DFT results

compound & space group & case & method & result \\
\hline
orthorhombic Sc$_3$Zn$_3$Al$_2$ & Cmcm, orthorhombic & - & DFT (r2SCAN) & average QTAIM atomic volume of Sc 12.8 Å^3; average QTAIM atomic volume of Zn 25.2 Å^3; average QTAIM atomic volume of Al 16.3 Å^3 \\
Fm-3m PbS(100) on I-42m Cu2HgSiTe4(001) & - & - & r2SCAN+rVV10 with HSE06 band edges & VBO (PbS relative to Cu$_2$HgSiTe$_4$) -0.432 eV; CBO (PbS relative to Cu$_2$HgSiTe$_4$) -0.682 eV \\
tetragonal ordered BaZn$_{3.5}$Cd$_{0.5}$ & P$\bar{4}$m2, tetragonal & - & optPBE-vdW & computed electronic band gap 0.0 eV \\
β-tellurium trioxide & - & -0.8% biaxial strain in the (10-10) plane & DFT (r2SCAN) & lowest zone-center optical phonon frequency (negative if imaginary) 225.5 cm-1; average electronic part of the relative permittivity 4.501; polarization-averaged long-wavelength refractive index 2.122 \\
tetragonal UNI & P4/nmm, tetragonal & - & r2SCAN+rVV10 & total magnetic moment per atom 0.7 μB/atom \\
Mo3Te4Se2 & P3m1 & - & r2SCAN+rVV10 & formation energy per atom -0.4 eV/atom \\
hexagonal Y$_3$Ni$_2$PtIn$_3$ & P$\bar{6}$2m, hexagonal & - & DFT (r2SCAN) & electron occupation of the 5s subshell per indium atom 1.2; In 5s-band center vs. E$_F$ (occupied states) -5.92 eV; electron occupation of the 5p subshell per indium atom 2.3; In 5p-band center vs. E$_F$ (occupied states) -2.48 eV \\
hexagonal BaGa$_4$O$_7$ & P6$_3$/m, hexagonal & - & DFT (r2SCAN) & rms vibrational amplitude of barium along a single axis at T = 298 K 0.083 Å; rms vibrational amplitude of gallium along a single axis at T = 298 K 0.063 Å; rms vibrational amplitude of oxygen along a single axis at T = 298 K 0.079 Å \\